{"formula": "2H-AgCoO2", "sg": "P63/mmc", "xc": "r2SCAN+U", "unit cell volume [Å³]": 87.20, "number of atoms in the cell": 8, "volume per atom [Å³]": 10.90}